Simulation summary

When bcc Sb is calculated with LDA, the volume of the conventional unit cell is 50.98 Å³ and the number of atoms in the cell is 2.
When Nb (Fm-3m) is calculated with SevenNet-0 (machine-learned potential), the volume of the conventional unit cell (4 atoms) is 75.60 Å³.
When tetragonal antiperovskite Li2(OH)Cl is calculated with vdW-DF-cx, the volume of the conventional unit cell is 57.55 Å³, the number of atoms in the cell is 5 and the volume per atom is 11.51 Å³.
When KCoRhF6 (P312) is calculated with r2SCAN+U, the volume of the conventional unit cell is 141.8 Å³ and the number of formula units Z is 1.
When BaRhAg2 (R3m) is calculated with r2SCAN, the volume of the conventional unit cell (hexagonal axes, Z = 3) is 308.3 Å³.
When TaIrNiZn (I-4m2) is calculated with HSE06, the volume of the conventional unit cell (8 atoms) is 111.1 Å³.
We ran PBE+U on Mn3FeP4O16 (Pm) and found that its volume of the conventional unit cell is 290.4 Å³ and its number of formula units Z is 1.
We ran r2SCAN+D3(BJ) on Cs6OS2 (P-3m1) and found that its volume of the conventional unit cell (Z = 1) is 322.4 Å³ and its volume per atom is 35.83 Å³.
When EuIr2Si2 (P4/nmm) is calculated with r2SCAN, the volume of the conventional unit cell (Z = 2) is 171.3 Å³.
We ran PBEsol on Cd2ZnSe3 (P3m1) and found that its volume of the conventional unit cell is 156.8 Å³ and its number of formula units Z is 1.
When Ta3NbAsP3 (Cm) is calculated with r2SCAN, the volume of the conventional unit cell is 259.2 Å³, the number of atoms in the cell is 16 and the volume per atom is 16.20 Å³.
We ran r2SCAN on Y3Rh2AgIn3 (P-62m) and found that its volume of the conventional unit cell (Z = 1) is 195.7 Å³ and its volume per atom is 21.74 Å³.
We ran r2SCAN on Nb2VMn5B2 (P4/mbm) and found that its volume of the conventional unit cell is 235.6 Å³ and its number of atoms in the cell is 20.
We ran optB88-vdW on CuPt-ordered In2PAs (R3m) and found that its volume of the conventional unit cell (hexagonal axes) is 334.6 Å³ and its number of formula units Z is 3.
When Zr2TaGe2 (P4/mbm) is calculated with PBEsol, the volume of the conventional unit cell (Z = 2) is 179.2 Å³ and the volume per atom is 17.92 Å³.
When RuCu7 (P4/mmm) is calculated with HSE12, the volume of the conventional unit cell (Z = 1) is 97.86 Å³.